Sm3Cu4Ge4 [Immm] by r2SCAN (remark: metallic, and in good metals electrons carry most of the heat) -> electronic part of the thermal conductivity at 300 K derived from the electrical resistivity via the W–F law 31 W/(m·K), Pugh ratio (K/G) 1.52, longitudinal sound velocity v_L 4.82 km/s, shear wave velocity 2.85 km/s, Debye velocity 3.16 km/s, Debye characteristic temperature 358 K, lower limit of lattice thermal conductivity 0.85 W/(m·K)
Ni3In2Se2 [R-3m] by r2SCAN (remark: metallic, and in good metals electrons carry most of the heat) -> electronic part of the thermal conductivity at 300 K derived from the electrical resistivity via the W–F law 20 W/(m·K), Pugh ratio (K/G) 2.31, longitudinal sound velocity v_L 4.03 km/s, shear wave velocity 2.11 km/s, Debye velocity 2.36 km/s, Debye characteristic temperature 273 K, lower limit of lattice thermal conductivity 0.69 W/(m·K)
TiZn3Ga3 [R-3m] by r2SCAN (remark: metallic, and in good metals electrons carry most of the heat) -> electronic part of the thermal conductivity at 300 K derived from the electrical resistivity via the W–F law 45 W/(m·K), Pugh ratio (K/G) 1.70, longitudinal sound velocity v_L 5.00 km/s, shear wave velocity 2.87 km/s, Debye velocity 3.19 km/s, Debye characteristic temperature 373 K, lower limit of lattice thermal conductivity 0.92 W/(m·K)
Mg2ZrRh4Ge [P4/mmm] by r2SCAN (remark: metallic, and in good metals electrons carry most of the heat) -> electronic part of the thermal conductivity at 300 K derived from the electrical resistivity via the W–F law 50 W/(m·K), Pugh ratio (K/G) 2.49, longitudinal sound velocity v_L 5.51 km/s, shear wave velocity 2.82 km/s, Debye velocity 3.16 km/s, Debye characteristic temperature 381 K, lower limit of lattice thermal conductivity 1.0 W/(m·K)
CaZnAl3 [I4mm] by r2SCAN (remark: metallic, and in good metals electrons carry most of the heat) -> electronic part of the thermal conductivity at 300 K derived from the electrical resistivity via the W–F law 69 W/(m·K), Pugh ratio (K/G) 1.25, longitudinal sound velocity v_L 6.62 km/s, shear wave velocity 4.12 km/s, Debye velocity 4.54 km/s, Debye characteristic temperature 501 K, lower limit of lattice thermal conductivity 1.1 W/(m·K)